Calculated properties

[the study of doping limits (r2SCAN+rVV10, against HSE06's band edges)] CdSb4Se7 (P-3m1): E_CBM − E_pin for n-type doping = 0.15 eV, E_pin(p-type) − E_VBM = 0.02 eV
[the study of doping limits (r2SCAN, against HSE06's band edges)] marcasite-type RuP2 (Pnnm): E_CBM − E_pin for n-type doping = -0.94 eV, E_pin(p-type) − E_VBM = -0.47 eV